DFT results

Calculations on Li6PCl3 (space group P-6m2) with DFT-r2SCAN yield a cell volume (10 atoms) of 182.2 Å³.
With MACE-MPA-0 (machine-learned potential), we obtain for MgHf2Ti3Ni6 (space group Immm) a volume of the unit cell (24 atoms) of 352.3 Å³.
Calculations on TlCl (space group Fm-3m) with DFT-PBE yield a cell volume V (Z = 4) of 278.0 Å³.
With PET-OMat-S (machine-learned potential), we obtain for Co3IrAl4 (space group Im-3m) a cell volume (16 atoms) of 196.1 Å³.